1. Ta2FeIr2CoAl2 (space group P-4m2): MACE-MPA-0 (machine-learned potential) (remark: doubtful: it relaxed to a cell whose proportions differ from the given one's by over 8%) lowest optical phonon at the zone centre (negative if imaginary) 90.26 cm⁻¹
2. FeTe2O5Br (space group No. 14): HSE06 hybrid DFT theoretical band gap 2.91 eV
3. CaPtO2 (space group No. 12): r2SCAN meta-GGA bulk modulus 132 GPa
4. MgCd2S2Te (space group No. 44): DFT (PBEsol) (remark: doubtful) static dielectric constant 9.5
5. KNaTl2I4 (space group No. 10): HSE06 hybrid DFT theoretical band gap 3.51 eV
6. Ba2CaIr3O12 (space group No. 12): r2SCAN meta-GGA net magnetic moment 0.28 μB/atom
7. SrN2 (space group No. 139): r2SCAN meta-GGA shear modulus 38 GPa, Young's modulus 98 GPa
8. Cs2RbGe2Br7 (space group No. 12), germanium self-interstitial: r2SCAN+rVV10 with HSE06 band edges (remark: further charges may be stable) transition level above valence band (+2/+1) 0.65 eV, transition level below conduction band (+2/+1) 1.12 eV, transition level above valence band (+1/0) 0.76 eV, transition level below conduction band (+1/0) 1.01 eV